## Tl$_{3}$AsTe$_{3}$ [R3m, no. 160]
r2SCAN meta-GGA results
density: 7.22 g/cm³
cohesive energy: 2.52 eV/atom

## silver bismuth selenide [Fdd2, no. 43]
r2SCAN+D4 results
density: 7.89 g/cm³
energy above competing phases: 40 meV/atom
observed: AgBiSe2 (room-temperature phase, hexagonal, P-3m1): density = 7.94 g/cm³ (298 K, X-ray)